We ran r2SCAN on Ba2Au4AlSi3 [P-4m2] and found that its nearest neighbours (Au–Al) is 2.61 Å, its nearest neighbours (Au–Si) is 2.61 Å and its nearest neighbours (Ba–Si) is 3.43 Å. We ran r2SCAN on substitutional Pb on the Ge site (PbGe) in CoSnGe [#216] (1 out of 8) and found that its lattice constant a is 5.947 Å, its mean distance from the doped site to its 4 nearest neighbours is 2.665 Å and its change in volume per atom is 2.865 %. We ran r²SCAN+rVV10 shifted to the HSE06 gap on ReAg2Br6 [#148] and found that its calculated onset above band gap is 0.08 eV, its onset of direct absorption at 10 per μm is 2.59 eV, its direct absorption at 589 nm is 0.00 per μm and its efficiency of an ideal solar cell 0.5 μm thick by direct absorption is 13.7 %. We ran MACE-MPA-0 (machine-learned potential) on V4NbHf [#216] and found that its shear modulus (Hill average) is 53.84 GPa, its Young's modulus (Hill average) is 145.3 GPa, its elastic constant C11 is 225.8 GPa, its elastic constant C12 is 128.3 GPa, its elastic constant C44 is 57.55 GPa and its Poisson's ratio (Hill average) is 0.349.